Formula  Space group  Case  Theory  Result
NiRhO(AsO4)  C2/c  -  r2SCAN+U  largest local moment 1.69 μ_B; magnetic polarization J 0.00 T; E(lowest non-FM order) − E(FM) -8.6 meV per magnetic atom
TiSiC2  P-4m2  -2% biaxial strain in the (110) plane  rSCAN  atomic volume 11.5 Å³ per atom
TlBiSeBr2  Pnma  -  HSE06 hybrid DFT  calculated energy gap 2.31 eV
InB3N4  P-43m  +1.5% (001) biaxial strain  GW (G0W0 from PBE)  calculated lowest direct bandgap 4.273 eV